Formula	Space group	Theory	Unit cell volume [Å³]	Number of formula units Z
Cd5S2Se2Te	C2/m	PET-OMAD-S (machine-learned potential)	446.0	2
Ru6CaP4	P-6m2	r²SCAN	153.1	1